Cu1 Pt1 [C2/m, no. 12] was studied in PET-OMat-S (machine-learned potential), where its energy difference ΔE with respect to the Pmmn phase equals -22.67 meV atom⁻¹.